Crystal & Space group & Method & Mean linear CTE at room temperature [×10⁻⁶ K⁻¹] & Coefficient of thermal expansion at room temperature in the full quasiharmonic approximation [×10⁻⁶ K⁻¹] & Mode-averaged Grüneisen parameter ⟨γ⟩ at room temperature & Thermal pressure slope α$_V$·K$_T$ at room temperature [MPa/K] & Relative volume increase due to zero-point motion [% of volume] & Mean atomic volume V$_{at}$ (T = 300 K) [Å³/atom] \\
\hline
1T-HfSe$_2$ & P-3m1, #164 & r²SCAN+rVV10 & 12.9 & 14.4 & 0.69 & 1.1 & 0.31 & 25.53 \\